LaNb3O9 in C2 | r2SCAN | Fröhlich coupling constant α for electrons 2.33 | Eb (electron polaron) 198 meV | polaronic electron mass 1.4 m₀ | averaged LO-phonon energy ELO 82 meV